Computed values

| Formula | Space group | System | Theory | Remark | Result |
|---|---|---|---|---|---|
| a-Si–B–N (32 at.% Si, 45 at.% B and 23 at.% N, density 2.459 g/cm³) | - | - | r2SCAN+rVV10 | a learned potential made the glass; the alloy has partly unmixed; this method failed its lab check; its conductivities tend to be low | kAF (T = 100 K) 0.412 W/m·K; kAF (T = 150 K) 0.625 W/m·K; kAF (T = 200 K) 0.783 W/m·K; kAF (T = 250 K) 0.896 W/m·K; kAF (T = 400 K) 1.08 W/m·K; kAF (T = 500 K) 1.15 W/m·K |
| SmRhSn | P6̄2m, No. 189 | - | r²SCAN | - | shear modulus 32 GPa; Young's modulus of elasticity 88 GPa |
| Ba₂ThSnO₆ | R3̄, No. 148 | - | r²SCAN | - | net magnetization 0.00 Bohr magnetons per atom |
| Ho₂O₂S | P3̄m1, No. 164 | T = 300 K | r²SCAN | - | phononic part of the thermal conductivity for heat flow along the crystallographic a axis 18 W/m·K; b-axis lattice thermal conductivity 18 W/m·K; κL,c 12 W/m·K |
| HfVO4 | P2/c | at 300 K | r2SCAN+U | - | ω at 50% κph accumulation (100 nm grains) 98 cm⁻¹; ω at 90% κph accumulation (100 nm grains) 392 cm⁻¹ |
| Ag₄Hg₃Sn₂Se₉ | P1, No. 1 | p-type conduction | HSE06 + spin-orbit coupling | - | max. power factor/τ (T = 300 K) 5.4 ×10¹⁰ W/(m K² s); max. power factor/τ (T = 600 K) 16 ×10¹⁰ W/(m K² s); max. power factor/τ (T = 900 K) 23 ×10¹⁰ W/(m K² s) |
| LuHAt₂ | P6₃/mmc, No. 194 | under 4 GPa pressure | PET-MAD-S 1.6+D3(BJ) (machine-learned potential) | - | wavenumber of the lowest-lying optical phonon at the Brillouin zone centre (negative if imaginary) 21.35 cm⁻¹ |
| AgPt(PO₄)₂ | P1̄, No. 2 | - | r²SCAN | - | ΔEf -1.47 eV atom⁻¹ |
| TlFeI₃ | Pnma, No. 62 | - | r2SCAN+U+rVV10 and PBEsol+U | - | optical dielectric constant 6.62; ε0 − ε∞ 9.26; n 2.57; birefringence 0.050; electronic zero-frequency reflectivity R(0) 0.194; electronic polarisability 26.2 Å³ per formula unit |
| Ca₃TeS₂ | Immm, No. 71 | - | r2SCAN+rVV10 | - | ΔEf -2.23 eV atom⁻¹ |
| Sr₄HfO₆ | R3̄c, No. 167 | - | HSE06 | - | computed Eg (direct) 5.37 eV; computed band gap with SOC 5.31 eV; computed Eg^dir (with SOC) 5.31 eV |
| NaYO₂ | C2/c, No. 15 | - | r²SCAN | - | ratio of bulk modulus to shear modulus 1.57; speed of sound (longitudinal) 6.53 km/s; transverse sound velocity 3.83 km/s; vm 4.25 km/s; Debye temperature TD 530 K; amorphous limit of the lattice thermal conductivity 1.4 W/m·K |
| Ti₂PtNiSi₂ | R3m, No. 160 | - | r²SCAN | - | computed band-gap energy 1.00 eV |
| Rb₄KNp₃O₁₂ | I4/mmm, No. 139 | - | r2SCAN+U | - | ΔE_hull 0.0 meV atom⁻¹; density 6.31 g/cm3 |
| Ag₅Al₂ | C2/m, No. 12 | - | r²SCAN | - | ε1 at 633 nm -12; imaginary part of the relative permittivity at 633 nm 14 |
| Ca₂CoNbO₆ | P2₁/m, No. 11 | - | r2SCAN+U | - | nearest-neighbour Co–O distance 1.96 Å; nearest-neighbour Nb–O distance 1.97 Å; nearest-neighbour Ca–O distance 2.33 Å |